DFT results

| Crystal | Symmetry | Case | Theory | Remark | Result | measured |
|---|---|---|---|---|---|---|
| Er$_3$CoSi$_3$(20$\bar{1}$) | C2/m | terminated by Er over Er$_2$Si | r²SCAN | - | surface energy γ 1.1 J/m² | - |
| AlSnTaO$_6$ | P$\bar{3}$1c | - | r²SCAN | - | bulk-to-shear modulus ratio 1.85; v$_l$ 7.23 km/s; transverse wave speed c$_T$ 4.05 km/s; Debye sound velocity v$_D$ 4.51 km/s; T$_{Debye}$ 610 K; minimum lattice thermal conductivity κ$_{min}$ 1.8 W/m·K | - |
| InNb$_6$Te$_3$Se$_5$ | P$\bar{6}$ | - | r²SCAN | - | mean atoms-in-molecules (AIM) basin volume for In 26.6 Å3; mean atoms-in-molecules (AIM) basin volume for Nb 15.2 Å3; mean atoms-in-molecules (AIM) basin volume for Te 30.1 Å3; mean atoms-in-molecules (AIM) basin volume for Se 24.1 Å3 | - |
| YPd$_5$As$_2$ | Immm | - | r²SCAN | - | 4d-projected local density of states at the Fermi level per eV per yttrium atom 0.50; 4d-projected local density of states at the Fermi level per eV per palladium atom 0.45; 4s-projected local density of states at the Fermi level per eV per arsenic atom 0.028; 4p-projected local density of states at the Fermi level per eV per arsenic atom 0.51 | - |
| F$\bar{4}$3m CdSe(110)/P$\bar{4}$m2 InGaSb$_2$(112) [zincblende (110)] interface, fit 2 | - | - | r2SCAN+rVV10 | - | work of separation W$_{sep}$ 1.02 J/m²; smallest atom-to-atom distance between the two slabs 2.51 angstrom; interface dipole Δ 0.26 eV | - |
| minrecordite CaZn(CO$_3$)$_2$ | - | - | r2SCAN shifted to the HSE06 gap | - | refractive index for 589 nm light polarised normal to the c axis 1.76; refractive index n in the crystallographic c direction at λ = 589 nm 1.57 | refractive index = 1.75 (minrecordite, at 589 nm, in the basal plane), refractive index = 1.55 (minrecordite, at 589 nm, along c) |
| Na5Pr4Si4O16F | I-4 | - | r²SCAN | - | static ε$_r$ 13 | - |
| ScInAu$_2$O$_6$ | P2/m | - | SevenNet-0 (machine-learned potential) | - | isotropic shear modulus μ (Hill approximation) 39.50 GPa; Young's modulus E in the Hill approximation 106.5 GPa; Poisson's ratio ν$_H$ in the Hill approximation 0.348; isotropic aggregate V$_P$ 4.610 km/s; polycrystalline shear wave velocity 2.228 km/s; Debye temperature (elastic) 312.7 K | - |
| Cs2LiTiSb2 | Ibam | - | r2SCAN+rVV10 | - | total magnetic moment per atom 0.0 μB per atom | - |
| As in place of Si at the interface of MoSi2(110) on Si(111) | - | 1.95×10¹⁴ per cm² | r²SCAN | an idealized interface; this method failed its lab check | change in n-type Schottky barrier height (doped − undoped) -0.15 eV | - |
| CaFe$_2$B$_6$(121) | Immm | spin polarisation off | r²SCAN | - | vacuum work function 4.2 eV | - |
| D022 vanadium trialuminide | I4/mmm | shear strain of +3.6% between the [100] and [001] directions | r2SCAN-L | - | R(589 nm) 55.79 %; refractive index at 589 nm 5.292; extinction coefficient at 589 nm 2.879; refractive index at 193 nm 0.945; extinction coefficient at 193 nm 3.131 | - |
| CdSiAsP | Cc | - | HSE06+SOC | - | undoped conductivity σ divided by scattering time τ at 900 K 5.9e-05 ×10¹⁸ per Ω m s | - |
| Zr$_2$Ni | Pnma | - | r²SCAN | - | closest Zr–Ni contact distance 2.54 angstrom | - |
| BePo | F-43m | interstitial H | r2SCAN, against HSE06's band edges | - | donor transition level below the conduction band minimum 1.79 eV; defect acceptor level above the valence band edge 0.45 eV; deepest defect energy level (above the VBM or below the CBM, whichever is closer) 0.45 eV; H⁺ interstitial formation energy at the valence band edge 1.59 eV | - |
| TiFe2Al | Fm-3m | - | PBEsol | - | lattice parameter a 5.759 angstrom; ρ$_{calc}$ 6.488 g/cm^3; mean NN distance 2.494 angstrom; minimum distance between any two atoms 2.494 angstrom | a = 5.879 Å (L2_1) |
| Ta$_3$Pd | Cmmm | - | vdW-DF-cx | - | DOS within ~0.2 eV of E$_F$ 0.930 states/eV per atom; mean Fermi speed 4.172 10⁵ m/s | - |
| MgSc$_3$Hf$_2$N$_6$ | C2/m | - | r²SCAN | - | reflectance (λ = 450 nm) 25 %; reflectance (λ = 550 nm) 15 %; reflectance (λ = 633 nm) 9 %; reflectance (λ = 650 nm) 8 % | - |
| Ba$_9$Ga$_4$(001) | I4/m | 8.4 Å thick | r²SCAN | - | DOS within ~0.2 eV of E$_F$ 0.971 states/eV per atom | - |
| Mg$_4$Sn$_5$ | I4/mmm | - | r²SCAN | - | reflectance (λ = 450 nm) 82 %; reflectance (λ = 550 nm) 84 %; reflectance (λ = 633 nm) 86 %; reflectance (λ = 650 nm) 86 % | - |
| Ag$_2$O$_3$ (silver sesquioxide) | Fdd2 | - | r²SCAN | - | fixed-lattice dE_VBM/dT at 300 K 0.13 meV/K; zero-point renormalization of the valence band maximum at fixed lattice parameters 38 meV; electron–phonon renormalisation of the valence band maximum at 300 K with fixed lattice parameters 62 meV | - |
| Sc$_2$Au$_3$P$_4$ | P2$_1$/c | - | r2SCAN+rVV10 | - | total magnetic moment per atom 0.0 μB per atom | - |
| Ti$_3$Ir$_2$In$_3$ | P$\bar{6}$2m | - | r²SCAN | - | 3d-projected local density of states at the Fermi level per eV per titanium atom 0.51; 5d-projected local density of states at the Fermi level per eV per iridium atom 0.11; 5s-projected local density of states at the Fermi level per eV per indium atom 0.014; 5p-projected local density of states at the Fermi level per eV per indium atom 0.12 | - |
| LaMgAuSi$_2$ | I$\bar{4}$m2 | - | r²SCAN | - | magnitude of the Mg quadrupole coupling constant 4.48 MHz; highest Mg NQR frequency 1.34 MHz; main component V$_{zz}$ of the EFG tensor at Si -3.47 ×10²¹ V/m² | - |
| SmSI | R$\bar{3}$m | 300 K | r2SCAN+rVV10 | - | cutoff frequency for 50% of the phonon heat transport 36 cm-1; cutoff frequency for 90% of the phonon heat transport 94 cm-1 | - |
| I4$_1$/a CaMoO$_4$(001)/Fd$\bar{3}$m C(100) interface | - | - | r2SCAN+rVV10 | - | ideal work of separation 1.43 J/m²; shortest nearest-neighbour distance across the interface 1.42 angstrom; interface dipole Δ -1.55 eV | - |
| Cu$_6$SnWSe$_8$ | F$\bar{4}$3m | - | r²SCAN | - | average high-frequency dielectric constant ε$_∞$ 9.23 | - |
| Pmn21 Ag3PSe4(010) on Fm-3m SrF2(111) | - | - | r2SCAN+rVV10 with HSE06 band edges | - | VBO (Ag$_3$PSe$_4$ relative to SrF$_2$) 4.08 eV; CBO (Ag$_3$PSe$_4$ relative to SrF$_2$) -3.66 eV | - |
| MgCl$_2$/PtTe$_2$ van der Waals heterostructure | - | - | r2SCAN+rVV10 with HSE06 band edges | this method failed a lab check: barrier for holes | VBO (PtTe$_2$ relative to MgCl$_2$) 4.70 eV | - |
| Rb$_2$MoSe$_2$S | C2/m | - | r2SCAN+rVV10 | - | m$_e$* at 3° from [10$\bar{1}$] 3.1 m_e; electron effective mass along b 5.2 m_e; m$_e$* at 19° from [101] 8.6 m_e | - |
| LaCoTcO$_6$ | P312 | - | r2SCAN+U | - | effective mass of holes in the a–b plane 9.8 m_e; hole effective mass along c 15 m_e | - |
| Sr$_2$Pd$_3$Zn$_6$ | P$\bar{6}$2m | - | r²SCAN | - | interband imaginary permittivity ε″ at 0.5 eV 92; interband imaginary permittivity ε″ at 0.75 eV 46; interband imaginary permittivity ε″ at 1 eV 26; interband imaginary permittivity ε″ at 1.25 eV 31; interband imaginary permittivity ε″ at 1.5 eV 23; interband imaginary permittivity ε″ at 2 eV 14 | - |